According to HSE06, MgCdPt2In2 in P-4m2 has a unit cell volume of 129.2 Å³ and a number of formula units Z of 1.

At the PBEsol level, ReCoSi in P-62m, #189 shows a unit cell volume (9 atoms) of 107.6 Å³ and a volume per atom of 11.95 Å³.

According to r2SCAN+rVV10, C6H3N3O2S in P21/c has a unit cell volume (Z = 4) of 646.2 Å³ and a volume per atom of 10.77 Å³.

According to PBEsol, CsRb2RhO4 in I-4m2, #119 has a unit cell volume (Z = 2) of 321.8 Å³.

At the r2SCAN level, BaCuCrS3 in P21/m, #11 shows a unit cell volume (12 atoms) of 246.2 Å³ and a volume per atom of 20.52 Å³.

At the r2SCAN+rVV10 level, In2GeTe4 in P21/m, #11 shows a unit cell volume (Z = 2) of 456.7 Å³ and a volume per atom of 32.62 Å³.

According to PBE, Ti3SiGe4 in P-43m, #215 has a unit cell volume (Z = 1) of 197.1 Å³.

At the PBEsol level, B2 YAu in Pm-3m shows a unit cell volume (Z = 1) of 44.64 Å³.

At the r2SCAN level, Zr6FeCu in I4/mmm, #139 shows a unit cell volume (Z = 2) of 318.6 Å³.

At the PBEsol level, ScTiIr4 in F-43m shows a unit cell volume of 383.8 Å³ and a number of atoms in the cell of 24.

At the r2SCAN+U level, CaZn3Fe8O16 in C2, #5 shows a unit cell volume of 1234 Å³, a number of formula units Z of 4 and a volume per atom of 11.02 Å³.

At the r2SCAN+U level, TlVF4 in P4/mbm, #127 shows a unit cell volume (Z = 2) of 184.1 Å³.

At the r2SCAN level, CaY2ZrAs4 in P2/m shows a unit cell volume (Z = 1) of 189.8 Å³.

At the PBE+D3(BJ) level, ScSb3Se3Te3 in R3m shows a unit cell volume (hexagonal axes) of 845.6 Å³, a number of formula units Z of 3 and a volume per atom of 28.19 Å³.

According to rSCAN, wurtzite ZnSe in P63mc, #186 has a unit cell volume of 90.49 Å³, a number of formula units Z of 2 and a volume per atom of 22.62 Å³.

According to PET-OMAD-S (machine-learned potential), Ga3P2As in P3m1 has a unit cell volume (6 atoms) of 125.6 Å³.